crystal & space group & theory & result \\
\hline
yttrium pyrogermanate & C2/m & DFT (r2SCAN) & effective electron mass at 31° to the c direction 0.41 mₑ; b-axis electron effective mass 0.50 mₑ; CB effective mass m$_{e}$* at 31° from the a* direction 0.51 mₑ \\
Li2BaPtCl8 & P-1 & r²SCAN+rVV10 & electron effective mass along c 0.37 mₑ; CB effective mass m$_{e}$* at 18° from the a* direction 7.2 mₑ; electron effective mass m* along a direction tilted 18° from the reciprocal axis b* 17 mₑ \\
TlBCl$_{4}$ & P$\bar{4}$2$_{1}$c & r²SCAN+rVV10 & in-plane (ab) electron effective mass 1.0 mₑ; electron effective mass along c 0.94 mₑ \\
Y$_{2}$SiO$_{4}$Se & Pbcm & DFT (r2SCAN) & m$_{e}$* along a 0.95 mₑ; electron effective mass along c 2.2 mₑ; b-axis electron effective mass 3.5 mₑ \\
KPbPaS4 & Imma & r²SCAN+rVV10 & m$_{e}$* along a 2.8 mₑ; b-axis electron effective mass 41 mₑ \\
Mg14MnCrO16 & Pmmm & r²SCAN+U & m$_{e}$* along a 0.65 mₑ; b-axis electron effective mass 0.95 mₑ; electron effective mass along c 0.99 mₑ \\
Li$_{4}$MnFe$_{3}$(BO$_{3}$)$_{4}$ & P1 & r²SCAN+U & effective electron mass at 11° to the c direction 0.94 mₑ; electron mass 9° off the [1$\bar{1}$0] direction 1.2 mₑ; electron mass 12° off the [110] direction 1.6 mₑ \\
K$_{2}$CdGeSe$_{4}$ & I$\bar{4}$2m & r²SCAN+rVV10 & in-plane (ab) electron effective mass 0.48 mₑ; electron effective mass along c 0.49 mₑ \\
Sc$_{2}$HfVO$_{6}$ & R3 & r²SCAN+U & in-plane (ab) electron effective mass 4.7 mₑ; electron effective mass along c 9.7 mₑ \\
AgNbMoO6 & P-31c & DFT (r2SCAN) & in-plane (ab) electron effective mass 1.4 mₑ; electron effective mass along c 3.9 mₑ \\
NaAc(CN$_{2}$)$_{2}$ & I422 & DFT (r2SCAN) & in-plane (ab) electron effective mass 0.73 mₑ; electron effective mass along c 1.0 mₑ \\
NaCr5Se8 & C2/m & DFT (r2SCAN) & b-axis electron effective mass 1.2 mₑ; electron mass 29° off the [101] direction 1.6 mₑ; electron mass 12° off the [10$\bar{1}$] direction 2.6 mₑ \\